r2SCAN+DMFT at 600 K with a fixed double counting, paramagnetic predicts that trigonal V11MnGa6N6 (vanadium manganese gallium nitride) (No. 157) (double counting: fixed, bands: r2scan, kelvin: 600) has a DMFT-calculated electronic gap of the paramagnet of 0.0 eV, a DMFT long-time local moment along one axis in the paramagnetic state, maximum over sites of 2.46 μ_B and a maximum root-mean-square z component of the instantaneous local moment in DMFT of 2.98 μ_B.
PBEsol+DMFT at 600 K with a fixed double counting, paramagnetic predicts that Ti3N2 (R-3c) has a DMFT-calculated electronic gap of the paramagnet of 0.0 eV, a DMFT mass renormalization of 1.18, a DMFT-calculated electronic heat capacity coefficient per f.u. of 5.6 mJ/(mol K²), a maximum root-mean-square z component of the instantaneous local moment in DMFT of 1.53 μ_B and a DMFT long-time local moment along one axis in the paramagnetic state, maximum over sites of 0.09 μ_B.
PBEsol+DMFT at 600 K, paramagnetic predicts that tetragonal MnHf2MoN2 (manganese hafnium molybdenum nitride) (No. 99) (double counting: following, bands: pbesol, kelvin: 600) has a DMFT-calculated electronic gap of the paramagnet of 0.0 eV, a DMFT mass renormalization of 1.25, a DMFT-calculated electronic heat capacity coefficient per f.u. of 6.9 mJ/(mol K²), a long-time local moment from DMFT of 0.37 μ_B and a DMFT local moment μ_loc (instantaneous) of 1.98 μ_B.
r2SCAN+DMFT at 600 K, paramagnetic predicts that tetragonal Sr2TiVN4 (strontium titanium vanadium nitride) (No. 99) (double counting: following, bands: r2scan, kelvin: 600) has a DMFT-calculated electronic gap of the paramagnet of 0.0 eV, a DMFT long-time local moment along one axis in the paramagnetic state, maximum over sites of 0.82 μ_B and a maximum root-mean-square z component of the instantaneous local moment in DMFT of 1.67 μ_B.
PBEsol+DMFT at 600 K with a fixed double counting, paramagnetic gives hexagonal MnRu3 intermetallic (No. 194) (double counting: fixed, bands: pbesol, kelvin: 600) a DMFT-calculated electronic gap of the paramagnet of 0.0 eV, a DMFT mass renormalization of 1.58, a DMFT-calculated electronic heat capacity coefficient per f.u. of 15.6 mJ/(mol K²), a DMFT long-time local moment along one axis in the paramagnetic state, maximum over sites of 0.98 μ_B and a maximum root-mean-square z component of the instantaneous local moment in DMFT of 2.42 μ_B.
PBEsol+DMFT at 600 K with a fixed double counting, paramagnetic predicts that cubic Ti8Fe16AlSi7 (titanium iron aluminum silicide) (No. 225) (double counting: fixed, bands: pbesol, kelvin: 600) has a DMFT-calculated electronic gap of the paramagnet of 0.0 eV, a DMFT mass renormalization of 1.31, a DMFT-calculated electronic heat capacity coefficient per f.u. of 34.3 mJ/(mol K²), a DMFT long-time local moment along one axis in the paramagnetic state, maximum over sites of 0.11 μ_B and a maximum root-mean-square z component of the instantaneous local moment in DMFT of 1.61 μ_B.
PBEsol+DMFT at 600 K with a fixed double counting, paramagnetic predicts that tetragonal Fe4Pt intermetallic (No. 87) has a DMFT-calculated electronic gap of the paramagnet of 0.0 eV, a maximum root-mean-square z component of the instantaneous local moment in DMFT of 2.60 μ_B and a DMFT long-time local moment along one axis in the paramagnetic state, maximum over sites of 2.24 μ_B.
r2SCAN+DMFT at 600 K with no U on the anions, paramagnetic gives Y2Ru2O7 (Fd-3m) (double counting: following, bands: r2scan, kelvin: 600) a DMFT-calculated electronic gap of the paramagnet of 0.0 eV.